Calculated properties

With DFT (r2SCAN), we obtain for K5AuP2 (R-3m) a calculated minimum vertical band gap of 1.665 eV.
With mBJ, we obtain for ordered GeS0.25Se0.75 (Pm) (+1% uniaxial strain along [010]) an electron effective mass m* of 0.29 m0.
Calculations on HgTaNi2 (P4/mmm) with mBEEF yield a V/N of 15 Å^3/atom.
Calculations on holes in LaBN2 (P-1) with r²SCAN + SOC yield a maximum power factor per unit relaxation time (PF/τ) at 300 K of 11 ×10¹⁰ W/(m K² s), a maximum power factor per unit relaxation time (PF/τ) at 600 K of 17 ×10¹⁰ W/(m K² s) and a maximum power factor per unit relaxation time (PF/τ) at 900 K of 20 ×10¹⁰ W/(m K² s).
Calculations on CuZn2GaTe4 (I-42m) (temperature: 300) with DFT-PBEsol yield a κ_L in the highest-conductivity direction (BTE, PBEsol, 300 K) of 12.27 W m⁻¹ K⁻¹, a PBEsol-BTE mean phonon thermal conductivity at 300 K neglecting phonon-isotope scattering of 12.49 W m⁻¹ K⁻¹, a proportion of heat-carrying phonon scattering caused by 4-phonon interactions at 300 K (Peierls-Boltzmann equation, DFT-PBEsol) of 17.8 %, a MFP above which phonons contribute half of κ_L at 300 K from the Boltzmann transport equation with PBEsol of 194.4 nm, a phonon thermal conductivity in the a direction at 300 K from the BTE with PBEsol force constants of 12.27 W m⁻¹ K⁻¹ and a b-axis lattice thermal conductivity κ_lat at 300 K (PBEsol, phonon BTE) of 12.27 W m⁻¹ K⁻¹.
With MS2, we obtain for WRuCoSi3 (Pmm2) a D(E) averaged from about 0.2 eV below to about 0.2 eV above E_F of 0.415 states/eV per atom.
Calculations on an YAg (100)/cubic TaN (100) stack with r²SCAN+rVV10 yield a W_sep of 2.88 J/m^2, a minimum interfacial distance of 2.35 Å and a CPD of 0.41 eV.
With r²SCAN+rVV10, we obtain for C4H8BF4LiO (P21/c) an E above hull of 101 meV per atom, a cohesive energy E_c of 4.54 eV/atom and a crystallographic density D_x of 1.62 g/cc.